NaCrSe2 (sodium chromium selenide) (R-3m)
functional: GGA-PBEsol
conventional cell volume (hexagonal axes, 12 atoms): 242.3 Å³

Pt4Ag6LiAu intermetallic (I4/mmm)
functional: HSE12s
conventional cell volume (Z = 2): 392.1 Å³

Nb3WSe8 (niobium tungsten selenide) (Cm)
functional: r2SCAN+D3(BJ)
unit cell volume (24 atoms): 517.7 Å³

Ta5Pt3 (Cmmm)
functional: HSE
unit cell volume (Z = 2): 267.2 Å³
volume per atom: 16.70 Å³

W2FeB2 (tungsten iron boride) (Immm)
functional: r²SCAN
unit cell volume (Z = 2): 103.4 Å³
volume per atom: 10.34 Å³

wurtzite magnesium selenide
functional: SCAN
cell volume: 104.2 Å³
number of formula units Z: 2
volume per atom: 26.05 Å³

Mo3GeSi5 (Imm2)
functional: PET-OMAD-S (machine-learned potential)
conventional cell volume (18 atoms): 243.4 Å³
volume per atom: 13.52 Å³

TaPd3Pt4 intermetallic (I4/mmm)
functional: r²SCAN
volume of the unit cell: 245.1 Å³
number of atoms in the cell: 16

sodium perrhenate (NaReO4) (Cmcm)
functional: r2SCAN+rVV10
unit cell volume (24 atoms): 373.4 Å³

Ba2TiNbSe6 (barium titanium niobium selenide) (P-3m1)
functional: SevenNet-0 (machine-learned potential)
cell volume (10 atoms): 267.6 Å³

NaLiV2O6 (sodium lithium vanadium oxide) (C2/c)
functional: r²SCAN
cell volume: 500.0 Å³
number of formula units Z: 4

LaMgCu4 (F-43m)
functional: r²SCAN
unit cell volume (Z = 4): 395.0 Å³
volume per atom: 16.46 Å³